Compound & Space group & Theory & Volume [Å³/atom] \\
\hline
CrFe$_{5}$Pt & #160 & SevenNet-l3i5 (machine-learned potential) & 12 \\
BeCdSn$_{2}$P$_{4}$ & #82 & PET-OMAD-S (machine-learned potential) & 22 \\
Sn$_{2}$Ge$_{9}$Si & #156 & GFN1-xTB (tight binding) & 25 \\
AgBr3 & R-3m & r2SCAN+rVV10 & 30 \\